DFT results

compound	space group	theory	remark	result
tetragonal La2Bi4Sn6O21 (lanthanum bismuth tin oxide)	I-42d, tetragonal	r²SCAN	-	density 7.81 g cm⁻³; E_hull (compound itself excluded from the hull) 4 meV per atom; atomisation energy per atom 4.94 eV/atom
chalcopyrite MgSnAs2	-	r²SCAN	-	density 4.40 g cm⁻³; E_hull (compound itself excluded from the hull) -40 meV per atom; atomisation energy per atom 3.09 eV/atom
Ge37Te48Se15 glass	-	r2SCAN+rVV10	a learned potential made the glass	density 5.222 g cm⁻³; E 22.980 GPa; average coordination number 2.747; average nearest-neighbor bond length 2.603 angstrom; formation energy -0.003 eV/atom
amorphous Al38Si28Sr20Hf14 oxynitride with 22% N	-	r2SCAN+rVV10	a learned potential made the glass	density 4.200 g cm⁻³; E 97.901 GPa; mean coordination of the cations 4.824; average nearest-neighbor bond length 2.049 angstrom; formation energy -2.803 eV/atom